First-principles data

Within DFT (r2SCAN), CsPdAgAs2 (P21/m) is found to have a cell volume (Z = 2) of 312.4 Å³.

Within PBEsol+D3, Cd2SSe (P4/mmm) is found to have a cell volume V of 83.47 Å³ and a number of atoms in the cell of 4.

Ba<sub>2</sub>CaRuSb<sub>3</sub> (barium calcium ruthenium antimonide) (P1) was studied in DFT (r2SCAN), where its cell volume V (Z = 8) equals 1855 Å³.

Within r²SCAN+rVV10, the Ti-Ni compound TiNi<sub>5</sub> (Cmmm) is found to have a unit cell volume of 131.6 Å³ and a number of formula units Z of 2.

Na<sub>4</sub>MnNp<sub>3</sub>N<sub>8</sub> (sodium manganese neptunium nitride) (P-1) was studied in DFT (r2SCAN), where its cell volume (16 atoms) equals 221.8 Å³.

Ga₂AlIn (Pmmm) was studied in DFT-PBE, where its unit cell volume equals 81.97 Å³ and its number of formula units Z equals 1.

Within DFT-PBEsol, the Ti-Au-Al compound TiAuAl (F-43m) is found to have a volume of the conventional unit cell (12 atoms) of 220.3 Å³.

NaSrWReO<sub>8</sub> (I-4) was studied in DFT (r2SCAN), where its conventional cell volume (24 atoms) equals 343.0 Å³ and its volume per atom equals 14.29 Å³.

the Fe-Co-Al compound Fe<sub>5</sub>Co<sub>6</sub>Al (Immm) was studied in EAM (force field), where its unit cell volume equals 278.9 Å³ and its number of atoms in the cell equals 24.

Within Tersoff (force field), WZ GaAs is found to have a cell volume (4 atoms) of 90.31 Å³ and a volume per atom of 22.58 Å³.

Within DFT (r2SCAN), CdZn<sub>4</sub>S<sub>4</sub>Te (R3m) is found to have a unit-cell volume (hexagonal axes) of 672.3 Å³ and a number of atoms in the cell of 30.

Within PET-MAD-S 1.6 (machine-learned potential), Sc<sub>2</sub>Si (scandium silicide) (P-62m) is found to have a unit cell volume of 180.4 Å³, a number of formula units Z of 3 and a volume per atom of 20.05 Å³.

Within HSEsol, Y<sub>4</sub>InS<sub>3</sub> (yttrium indium sulfide) (I4/mmm) is found to have a unit-cell volume (Z = 2) of 362.2 Å³.

Within r²SCAN+rVV10, Na<sub>5</sub>Li(C<sub>2</sub>O<sub>4</sub>)<sub>3</sub> (P-1) is found to have a volume of the unit cell of 525.6 Å³ and a number of formula units Z of 2.

the Ru-Ir compound RuIr (P-6m2) was studied in DFT (LDA), where its cell volume V (2 atoms) equals 26.94 Å³.

Th<sub>2</sub>NbB<sub>6</sub>C<sub>3</sub> (P6/mmm) was studied in DFT (r2SCAN), where its unit cell volume (12 atoms) equals 132.4 Å³.

Within SevenNet-l3i5 (machine-learned potential), Ba2Sr2CaO5 (Cm) is found to have a volume of the unit cell (20 atoms) of 376.0 Å³.

AgGaSe<sub>2</sub> (silver gallium selenide) (C2/m) was studied in DFT (r2SCAN), where its conventional cell volume (8 atoms) equals 162.3 Å³ and its volume per atom equals 20.29 Å³.

ZrSO (Pnma) was studied in PET-MAD-S 1.6+D3(BJ) (machine-learned potential), where its cell volume (12 atoms) equals 195.9 Å³.

FeCoSe<sub>3</sub> (iron cobalt selenide) (Cmc2<sub>1</sub>) was studied in DFT-PBEsol, where its unit cell volume (20 atoms) equals 305.8 Å³.

Within DFT (r2SCAN), the Ca-Au-Zn compound CaAu<sub>4</sub>Zn<sub>2</sub> (I4/mmm) is found to have a volume of the conventional unit cell of 255.4 Å³ and a number of atoms in the cell of 14.

Within DFT (r2SCAN), NbW2B (Pmmn) is found to have a unit-cell volume (16 atoms) of 218.4 Å³ and a volume per atom of 13.65 Å³.

Within PET-OMAD-S (machine-learned potential), Ta<sub>3</sub>VO<sub>10</sub> (tantalum vanadium oxide) (Amm2) is found to have a volume of the conventional unit cell of 456.6 Å³, a number of formula units Z of 2 and a volume per atom of 16.31 Å³.

Ta2Al3 (C2/m) was studied in hybrid DFT (HSE06), where its cell volume V equals 164.6 Å³ and its number of atoms in the cell equals 10.

VCr<sub>2</sub>InB<sub>4</sub> (vanadium chromium indium boride) (Pmmm) was studied in DFT-PBEsol, where its unit cell volume equals 75.75 Å³ and its number of formula units Z equals 1.

Within WC, the Mg-Cu-Ag compound Mg<sub>2</sub>CuAg<sub>3</sub> (R-3m) is found to have a volume of the unit cell (hexagonal axes) of 318.3 Å³, a number of atoms in the cell of 18 and a volume per atom of 17.69 Å³.

LaRuIrP2 (I-4m2) was studied in MACE-MPA-0 (machine-learned potential), where its volume of the unit cell equals 179.7 Å³ and its number of formula units Z equals 2.

Within hybrid DFT (HSE06), BaMgAsH (P4/nmm) is found to have a conventional cell volume of 185.0 Å³, a number of formula units Z of 2 and a volume per atom of 23.13 Å³.

the Zr-Ir-Hg compound ZrIr<sub>4</sub>Hg (F-43m) was studied in DFT (LDA), where its volume of the unit cell (24 atoms) equals 386.9 Å³.

the Pt-Ag compound Pt<sub>4</sub>Ag (C2/m) was studied in OFR2, where its conventional cell volume equals 153.5 Å³ and its number of formula units Z equals 2.

Within DFT (LDA), Ga<sub>2</sub>Al<sub>2</sub>BP<sub>5</sub> (Cm) is found to have a unit cell volume (Z = 2) of 361.8 Å³.

Within DFT (r2SCAN), the Fe-Cd compound Fe<sub>3</sub>Cd (Pm-3n) is found to have a cell volume (Z = 2) of 113.2 Å³.